crystal & symmetry & method & remark & ΔH$_{f}$ [eV/atom] \\
\hline
Mg$_{3}$Zn$_{3}$Se$_{2}$Te$_{4}$ & Cm & r2SCAN & doubtful: it includes the strain energy of another functional's geometry & -0.87 \\